Q: What does r²SCAN give for Pd4CuInP [P4/mmm]?
A: The energy above hull is 33 meV/atom, the cohesive energy is 4.20 eV/atom, the states at Fermi level is 0.29 per eV per atom, the unenhanced Sommerfeld coefficient is 4.83 mJ/(mol K²) and the density is 9.91 g/cm³.

Task: estimate the r²SCAN result for tetragonal Ca-Sc-In compound Ca4ScIn5 [P4/mmm].
Answer: energy above hull 20 meV/atom, cohesive energy 3.00 eV/atom, states at Fermi level 0.44 per eV per atom, unenhanced Sommerfeld coefficient 10.4 mJ/(mol K²) and density 4.80 g/cm³

Task: estimate the r²SCAN result for tetragonal strontium calcium indium nitride Sr2Ca2In2N [I4_1/amd].
Answer: energy above hull 25 meV/atom, cohesive energy 3.17 eV/atom, states at Fermi level 0.42 per eV per atom, unenhanced Sommerfeld coefficient 6.93 mJ/(mol K²) and density 4.31 g/cm³

Task: estimate the r²SCAN result for orthorhombic manganese nickel phosphide MnNi2P [Pnma].
Answer: energy above hull 0.0 meV/atom, cohesive energy 4.53 eV/atom, states at Fermi level 0.35 per eV per atom, unenhanced Sommerfeld coefficient 3.28 mJ/(mol K²) and density 7.18 g/cm³

Task: estimate the PBEsol+DMFT result for the tetragonal vanadium silver sulfide V4AgS8 (001) surface [I-4m2] (9.6 Å film).
Answer: electronic heat capacity coefficient γ 90.10 mJ/(mol K²)

Q: What does r2SCAN+U give for Cs2MnCr3F12 [R-3m]?
A: The energy above hull is 0.0 meV/atom, the states at Fermi level is 0.24 per eV per atom, the unenhanced Sommerfeld coefficient is 9.9 mJ/(mol K²) and the density is 4.04 g/cm³.

Task: estimate the PBEsol+DMFT result for CsCl-type TiRu (-1.5% uniaxial strain along [111], other dimensions held).
Answer: electronic heat capacity coefficient γ 1.316 mJ/(mol K²)

Task: estimate the r²SCAN result for Sr3InGa3 [C2/m].
Answer: energy above hull 46 meV/atom, cohesive energy 2.84 eV/atom, states at Fermi level 0.55 per eV per atom, unenhanced Sommerfeld coefficient 9.03 mJ/(mol K²) and density 4.78 g/cm³

Q: What does r²SCAN give for monoclinic lanthanum gold oxide LaAu2O4 [C2/c]?
A: The isochoric heat capacity (50 K) is 37.1 J/(mol K), the isochoric heat capacity (100 K) is 74.9 J/(mol K), the isochoric heat capacity (200 K) is 122.5 J/(mol K), the isochoric heat capacity (298 K) is 144.9 J/(mol K), the isochoric heat capacity (600 K) is 165.9 J/(mol K) and the isochoric heat capacity (1000 K) is 171.5 J/(mol K).

Q: What does r²SCAN give for Ba2Zn4InSi3 [P-4m2]?
A: The energy above hull is 42 meV/atom, the cohesive energy is 2.97 eV/atom, the states at Fermi level is 0.21 per eV per atom, the unenhanced Sommerfeld coefficient is 5.0 mJ/(mol K²) and the density is 5.65 g/cm³.

Task: estimate the r²SCAN result for Bi5Cu2O12 [C2/m].
Answer: energy above hull 84 meV/atom, cohesive energy 3.76 eV/atom, states at Fermi level 0.22 per eV per atom, unenhanced Sommerfeld coefficient 9.7 mJ/(mol K²), density 8.91 g/cm³ and formation energy with spin-orbit coupling -0.827 eV/atom

Task: estimate the PBEsol+DMFT result for CoRh [Amm2] (on the lattice of FeCo) (remark: doubtful: the result may owe much to the strain of another method's geometry).
Answer: electronic heat capacity coefficient γ 11.284 mJ/(mol K²)